[PBE] HfPdSi [Pnma, #62]: unit cell volume = 195.1 Å³, number of formula units Z = 4, volume per atom = 16.26 Å³
[r²SCAN] Zr4Co3NiBi4 [P-43m, #215]: volume of the conventional unit cell (Z = 1) = 238.0 Å³, volume per atom = 19.84 Å³
[PBEsol] VZrCN [R-3m, #166]: cell volume V (hexagonal axes) = 249.4 Å³, number of formula units Z = 6
[r²SCAN] YWN3 [C2/c]: unit cell volume = 607.2 Å³, number of atoms in the cell = 40
[PBE] NdSH [P4/nmm, #129]: unit cell volume (Z = 2) = 99.36 Å³, volume per atom = 16.56 Å³
[PBEsol] Ti2TaSi3 [P2/m, #10]: cell volume = 86.81 Å³, number of atoms in the cell = 6, volume per atom = 14.47 Å³
[PBEsol] SrSc2HfO6 [R32, #155]: volume of the unit cell (hexagonal axes) = 374.2 Å³, number of atoms in the cell = 30, volume per atom = 12.47 Å³
[HSE06] HgZnSeTe [R3m]: volume of the conventional unit cell (hexagonal axes, 24 atoms) = 700.3 Å³